compound & space group & case & method & remark & formation energy [eV] \\
\hline
orthorhombic As1 Ga1 In3 P3 & Amm2 & neutral Vac_P center (next to 1 Ga and 3 In), 32-atom cell, μi = μi(pure element) & PBEsol & - & 2.4 \\
trigonal O12 Rb2 Te1 W3 & P31c & neutral Vac_Te center, under tellurium-rich conditions & r2SCAN & - & 5.7 \\
CaZn3F8 & Cm & neutral F vacancy (site 5 of 8), 36-atom cell, from the pure elements & SevenNet-l3i5 (machine-learned potential) & - & 4.1 \\
monoclinic WO₃ (tungsten trioxide) & P2₁/c & neutral Vac_O center, in the oxygen-rich limit, 4e position at fractional coordinates 0.25, 0.18, 0.49 & r2SCAN & - & 3.8 \\
orthorhombic Au1 La1 O1 S1 & Cmme & neutral Vac_La center, 32-atom cell, μi = μi(pure element) & MS0 & doubtful: it includes the strain energy of another functional's geometry & 9.8 \\
cubic P2 Se1 Sr4 & Fd3̄m & neutral Vac_Sr center, under strontium-rich conditions & r²SCAN+rVV10 & - & 5.1 \\
B2 IrAl & - & neutral Vac_Al center, under aluminum-rich conditions & r2SCAN & - & 1.5 \\
In4NP3 & P3m1 & neutral P vacancy (site 1 of 3), 32-atom cell, from the pure elements & r2SCAN & - & 2.4 \\
triclinic Al1 Ga5 P1 Sb5 & P1 & neutral Al_Sb center (site 3 of 5), 24-atom cell, μi = μi(pure element) & HSE06 & doubtful: it includes the strain energy of another functional's geometry & 2.1 \\
monoclinic Cd4 Ge1 O8 Si1 & P2/m & neutral Si_Cd center (site 1 of 2), 28-atom cell, μi = μi(pure element) & r2SCAN & - & 0.7 \\
orthorhombic Ca1 Cl3 In1 & Cmcm & neutral Hᵢ center, 30-atom cell, μi = μi(pure element) & MACE-MPA-0 (machine-learned potential) & doubtful: it includes the strain energy of another functional's geometry & 1.1 \\
orthorhombic Cu2 O5 Sr2 & Pbam & neutral Vac_Cu center, under copper-rich conditions & r2SCAN & - & 3.0 \\
SrCaPb2Te4 & P2/m & neutral Te vacancy (next to 1 Ca, 3 Pb and 2 Sr), 32-atom cell, from the pure elements & PBEsol & - & 2.7 \\
orthorhombic C2 Ni1 Yb1 & Amm2 & neutral Vac_Yb center, 32-atom cell, μi = μi(pure element) & PET-OMat-S (machine-learned potential) & - & 3.3 \\
YMoO3 & Pnma & neutral O vacancy, site 8d at 0.19 0.57 0.68, O-rich & r²SCAN+U & - & 5.7 \\
hexagonal Ir6 Mo1 Rh1 & P6̄m2 & neutral Nᵢ center, 24-atom cell, μi = μi(pure element) & r²SCAN+SOC & doubtful: it includes the strain energy of another functional's geometry & 2.5 \\
tetragonal Pd1 Pt1 Sc2 & P4/mmm & neutral Vac_Pd center, 32-atom cell, μi = μi(pure element) & optB88-vdW & doubtful: it includes the strain energy of another functional's geometry & 1.9 \\
Nd5Ir3 & P4/ncc & neutral Ir vacancy, Ir-rich & r2SCAN & - & 1.8 \\
hexagonal B2 Ir6 Sn5 & P6̄2m & neutral Vac_B center, Wyck. 1b, frac. coords. 0 0 0.5, B-rich environment & r2SCAN & - & 0.2 \\